r2SCAN meta-GGA predicts that CsAuHg (P21/c) has a cell volume V (24 atoms) of 844.3 Å³.
r2SCAN meta-GGA predicts that CoNiIr3In2 (P-1) has a unit cell volume (28 atoms) of 443.5 Å³.
r2SCAN meta-GGA predicts that K$_2$MgSnO$_4$ (P2/m) has a unit cell volume of 107.5 Å³ and a number of atoms in the cell of 8.
rev-vdW-DF2 predicts that BaGaSi (P$\bar{6}$m2) has a unit cell volume of 80.70 Å³, a number of formula units Z of 1 and a volume per atom of 26.90 Å³.
r2SCAN meta-GGA gives Sc$_3$S$_4$ (Cmmm) a cell volume V of 279.2 Å³ and a number of atoms in the cell of 14.
r2SCAN meta-GGA predicts that Li$_2$InPb$_2$ (I4/mmm) has a conventional cell volume (10 atoms) of 230.9 Å³.
r2SCAN meta-GGA gives kappa-Ga2O3 (Pna21) a unit cell volume of 406.0 Å³, a number of formula units Z of 8 and a volume per atom of 10.15 Å³.
r2SCAN meta-GGA gives CaMg$_2$CdTe$_2$Se$_2$ (I4/mmm) a conventional cell volume of 410.3 Å³ and a number of atoms in the cell of 16.